Calculated properties

compound	space group	functional	result
titanium niobium tin carbide (TiNbSnC)	P6_3mc	r2SCAN	plasma frequency 4.72 eV; rms Fermi velocity 4.57 ×10⁵ m/s; resistivity times mean free path 12.0 ×10⁻¹⁶ Ω m²; lowest plasma frequency 2.92 eV; highest plasma frequency 5.40 eV; resistivity times mean free path along best axis 9.25 ×10⁻¹⁶ Ω m²
thallium indium tin sulfide (Tl3InSn3S8)	R-3m	r2SCAN+rVV10	plasma frequency 2.70 eV; rms Fermi velocity 3.60 ×10⁵ m/s; resistivity times mean free path 26.7 ×10⁻¹⁶ Ω m²; lowest plasma frequency 2.54 eV; highest plasma frequency 3.01 eV; resistivity times mean free path along best axis 21.9 ×10⁻¹⁶ Ω m²
Ca3ZnGa	Cmcm	r2SCAN	plasma frequency 3.66 eV; rms Fermi velocity 4.70 ×10⁵ m/s; resistivity times mean free path 18.6 ×10⁻¹⁶ Ω m²; lowest plasma frequency 3.47 eV; highest plasma frequency 3.95 eV; resistivity times mean free path along best axis 17.0 ×10⁻¹⁶ Ω m²
lanthanum rhodium gold carbide (La2RhAuC)	P4/mmm	r2SCAN	plasma frequency 4.12 eV; rms Fermi velocity 5.92 ×10⁵ m/s; resistivity times mean free path 17.9 ×10⁻¹⁶ Ω m²; lowest plasma frequency 4.05 eV; highest plasma frequency 4.24 eV; resistivity times mean free path along best axis 16.8 ×10⁻¹⁶ Ω m²
sodium plutonium tin sulfide (Na2PuSnS4)	P2/m	r2SCAN	plasma frequency 2.05 eV; rms Fermi velocity 3.61 ×10⁵ m/s; resistivity times mean free path 43.5 ×10⁻¹⁶ Ω m²; lowest plasma frequency 0.62 eV; highest plasma frequency 2.85 eV; resistivity times mean free path along best axis 23.8 ×10⁻¹⁶ Ω m²
potassium cerium indium sulfide (K2Ce2InS6)	C2/m	r2SCAN+rVV10	plasma frequency 0.15 eV; rms Fermi velocity 0.14 ×10⁵ m/s; resistivity times mean free path 298 ×10⁻¹⁶ Ω m²; lowest plasma frequency 0.02 eV; highest plasma frequency 0.20 eV; resistivity times mean free path along best axis 189 ×10⁻¹⁶ Ω m²
manganese ruthenium silicide (Mn2RuSi)	F-43m	r2SCAN	plasma frequency 2.43 eV; rms Fermi velocity 2.25 ×10⁵ m/s; resistivity times mean free path 20.9 ×10⁻¹⁶ Ω m²
rubidium uranium titanium sulfide (Rb3U3TiS8)	R-3m	r2SCAN+rVV10	plasma frequency 1.01 eV; rms Fermi velocity 1.94 ×10⁵ m/s; resistivity times mean free path 99.6 ×10⁻¹⁶ Ω m²; lowest plasma frequency 0.26 eV; highest plasma frequency 1.22 eV; resistivity times mean free path along best axis 69.1 ×10⁻¹⁶ Ω m²
Zr3GeB	Cmcm	r2SCAN	plasma frequency 3.01 eV; rms Fermi velocity 3.20 ×10⁵ m/s; resistivity times mean free path 19.5 ×10⁻¹⁶ Ω m²; lowest plasma frequency 2.33 eV; highest plasma frequency 3.91 eV; resistivity times mean free path along best axis 11.9 ×10⁻¹⁶ Ω m²
Sc3Ni2Zn9 intermetallic	Immm	r2SCAN	plasma frequency 4.09 eV; rms Fermi velocity 3.88 ×10⁵ m/s; resistivity times mean free path 12.8 ×10⁻¹⁶ Ω m²; lowest plasma frequency 3.84 eV; highest plasma frequency 4.50 eV; resistivity times mean free path along best axis 10.7 ×10⁻¹⁶ Ω m²
V2MnIr intermetallic	F-43m	r2SCAN	plasma frequency 1.33 eV; rms Fermi velocity 3.14 ×10⁵ m/s; resistivity times mean free path 98.1 ×10⁻¹⁶ Ω m²; spin polarisation of current -83 %
AuZn2Sn4 intermetallic	R-3m	r2SCAN	plasma frequency 5.33 eV; rms Fermi velocity 9.42 ×10⁵ m/s; resistivity times mean free path 17.4 ×10⁻¹⁶ Ω m²; lowest plasma frequency 4.78 eV; highest plasma frequency 5.58 eV; resistivity times mean free path along best axis 16.0 ×10⁻¹⁶ Ω m²
HfTi4In intermetallic	Cmmm	r2SCAN	plasma frequency 2.30 eV; rms Fermi velocity 2.06 ×10⁵ m/s; resistivity times mean free path 20.9 ×10⁻¹⁶ Ω m²; lowest plasma frequency 1.75 eV; highest plasma frequency 2.59 eV; resistivity times mean free path along best axis 16.0 ×10⁻¹⁶ Ω m²
La2CoAgGa intermetallic	P2_1/m	r2SCAN	plasma frequency 2.38 eV; rms Fermi velocity 2.65 ×10⁵ m/s; resistivity times mean free path 25.0 ×10⁻¹⁶ Ω m²; lowest plasma frequency 1.97 eV; highest plasma frequency 2.74 eV; resistivity times mean free path along best axis 19.4 ×10⁻¹⁶ Ω m²
TaSe3	Pmmn	r2SCAN+rVV10	plasma frequency 3.37 eV; rms Fermi velocity 5.25 ×10⁵ m/s; resistivity times mean free path 24.4 ×10⁻¹⁶ Ω m²; lowest plasma frequency 0.82 eV; highest plasma frequency 4.43 eV; resistivity times mean free path along best axis 14.4 ×10⁻¹⁶ Ω m²
silver cobalt sulfide (AgCo5S8)	F-43m	r2SCAN	plasma frequency 1.73 eV; rms Fermi velocity 2.41 ×10⁵ m/s; resistivity times mean free path 42.3 ×10⁻¹⁶ Ω m²; spin polarisation of current 99 %
ZrSeCl	Pmmn	r2SCAN+rVV10	plasma frequency 3.87 eV; rms Fermi velocity 5.63 ×10⁵ m/s; resistivity times mean free path 19.8 ×10⁻¹⁶ Ω m²; lowest plasma frequency 0.89 eV; highest plasma frequency 5.85 eV; resistivity times mean free path along best axis 9.40 ×10⁻¹⁶ Ω m²
LaMg7Al5 intermetallic	Imm2	r2SCAN	plasma frequency 4.72 eV; rms Fermi velocity 6.95 ×10⁵ m/s; resistivity times mean free path 16.3 ×10⁻¹⁶ Ω m²; lowest plasma frequency 3.95 eV; highest plasma frequency 5.59 eV; resistivity times mean free path along best axis 12.5 ×10⁻¹⁶ Ω m²
lanthanum rhodium antimonide (LaRhSb)	P6_3/mmc	r2SCAN+rVV10	plasma frequency 4.01 eV; rms Fermi velocity 3.62 ×10⁵ m/s; resistivity times mean free path 12.8 ×10⁻¹⁶ Ω m²; lowest plasma frequency 3.29 eV; highest plasma frequency 4.32 eV; resistivity times mean free path along best axis 12.6 ×10⁻¹⁶ Ω m²
Mg2Ag3Zn2 intermetallic	C2/m	r2SCAN	plasma frequency 7.20 eV; rms Fermi velocity 11.7 ×10⁵ m/s; resistivity times mean free path 11.7 ×10⁻¹⁶ Ω m²; lowest plasma frequency 6.28 eV; highest plasma frequency 7.87 eV; resistivity times mean free path along best axis 10.1 ×10⁻¹⁶ Ω m²
CaLaY4	C2/m	r2SCAN	plasma frequency 1.79 eV; rms Fermi velocity 2.21 ×10⁵ m/s; resistivity times mean free path 35.5 ×10⁻¹⁶ Ω m²; lowest plasma frequency 1.32 eV; highest plasma frequency 2.27 eV; resistivity times mean free path along best axis 23.4 ×10⁻¹⁶ Ω m²
BaCa2RuO5	Immm	r2SCAN	plasma frequency 1.82 eV; rms Fermi velocity 4.22 ×10⁵ m/s; resistivity times mean free path 62.3 ×10⁻¹⁶ Ω m²; lowest plasma frequency 0.11 eV; highest plasma frequency 3.15 eV; resistivity times mean free path along best axis 20.9 ×10⁻¹⁶ Ω m²
Co2SiP	P2_1/c	r2SCAN	plasma frequency 2.69 eV; rms Fermi velocity 4.32 ×10⁵ m/s; resistivity times mean free path 31.0 ×10⁻¹⁶ Ω m²; lowest plasma frequency 1.97 eV; highest plasma frequency 3.54 eV; resistivity times mean free path along best axis 19.4 ×10⁻¹⁶ Ω m²
Ca2Cu3ZnSn4 intermetallic	P-4m2	r2SCAN	plasma frequency 5.01 eV; rms Fermi velocity 8.01 ×10⁵ m/s; resistivity times mean free path 16.3 ×10⁻¹⁶ Ω m²; lowest plasma frequency 3.94 eV; highest plasma frequency 5.47 eV; resistivity times mean free path along best axis 13.8 ×10⁻¹⁶ Ω m²